At the r²SCAN level, VTi3O8 (Immm, no. 71) shows a unit cell volume of 245.9 Å³ and a number of atoms in the cell of 24. At the r²SCAN level, Hf4In2CN (P-3m1) shows a unit cell volume (8 atoms) of 137.2 Å³. At the r²SCAN level, Li2PtSi (F-43m) shows a volume of the conventional unit cell of 202.2 Å³ and a number of formula units Z of 4. At the r²SCAN level, ZrCu4S4 (I-42m, no. 121) shows a conventional cell volume of 329.8 Å³ and a number of formula units Z of 2. At the GGA-PBE level, BiHg2Cl (R3m, no. 160) shows a volume of the conventional unit cell (hexagonal axes, 12 atoms) of 458.1 Å³. At the r²SCAN level, Rb2MgZnF6 (Fm-3m) shows a conventional cell volume of 543.6 Å³ and a number of formula units Z of 4. At the r²SCAN level, CaBa5P3 (P31m, no. 157) shows a unit-cell volume of 437.9 Å³ and a number of formula units Z of 1. According to GGA-PBEsol, AgSr4 (Pm-3m, no. 221) has a unit-cell volume of 234.4 Å³ and a number of formula units Z of 1. According to r²SCAN, Mn2Ga5 (P4/mbm) has a unit-cell volume of 207.9 Å³ and a number of formula units Z of 2. According to MACE-MPA-0 (machine-learned potential), TiZrSr2O6 (P4/mmm, no. 123) has a volume of the conventional unit cell of 134.9 Å³, a number of atoms in the cell of 10 and a volume per atom of 13.49 Å³. At the r²SCAN+U+rVV10 level, NiPd(NH3)4(C2O4)2·4H2O (I222, no. 23) shows a cell volume of 751.8 Å³ and a number of formula units Z of 2. At the SCAN level, potassium hydroxide (P21/c, no. 14) shows a unit cell volume of 159.7 Å³ and a number of formula units Z of 4. At the r²SCAN level, Cu3O5B (P21/c, no. 14) shows a cell volume (Z = 4) of 359.3 Å³. At the GGA-PBEsol level, CdPt2Sc (Fmmm, no. 69) (remark: doubtful: it relaxed to a cell whose proportions differ from the given one's by over 8%) shows a cell volume (Z = 4) of 265.6 Å³. According to GGA-PBE, MnNiSb (I-4m2, no. 119) (remark: not the ground state) has a cell volume of 104.2 Å³, a number of atoms in the cell of 6 and a volume per atom of 17.37 Å³. According to r²SCAN, Ga5CuSc (P4/mmm, no. 123) has a unit cell volume (Z = 1) of 116.5 Å³. According to PET-OMat-S (machine-learned potential), CdPd2Pt2 (Immm, no. 71) has a cell volume V (10 atoms) of 162.3 Å³. According to r²SCAN, In6AsSb5 (Pmm2, no. 25) has a cell volume of 408.7 Å³ and a number of atoms in the cell of 12. At the rev-vdW-DF2 level, MgZrSb (P4/nmm) shows a unit cell volume (6 atoms) of 138.6 Å³. At the SevenNet-0 (machine-learned potential) level, Cd2ZnCo6Si3 (Cmmm, no. 65) shows a unit cell volume of 301.0 Å³ and a number of formula units Z of 2. According to r²SCAN+D3(BJ), Ga3In5Te4Se4 (Cm, no. 8) has a conventional cell volume of 940.7 Å³, a number of formula units Z of 2 and a volume per atom of 29.40 Å³. At the r²SCAN level, NaPt4Si4 (I422) shows a unit cell volume (Z = 2) of 317.9 Å³. At the r²SCAN level, Sn3TaO8 (Immm) shows a unit cell volume (Z = 2) of 291.8 Å³ and a volume per atom of 12.16 Å³. According to GGA-PBEsol, PtNiTa2Si2 (P-4m2, no. 115) has a conventional cell volume (6 atoms) of 96.53 Å³.